First-principles data

compound	functional	first level above the VBM [eV]	EC − ET of the last level [eV]	log10 of the dark current density [A/cm²]
Se–Ga in Si (thickness 4 µm, doping 1E15 cm-3)	VASP (PBE, one k-point)	0.707	0.448	-16.9